BaNiGa [P2_13] by r2SCAN meta-GGA (remark: metallic, and in good metals electrons carry most of the heat) => B/G ratio 3.98, longitudinal acoustic velocity 3.34 km/s, transverse elastic wave velocity v_t 1.45 km/s, average acoustic velocity 1.63 km/s, Debye temperature (Θ_D) 167 K, κ_min 0.41 W/m·K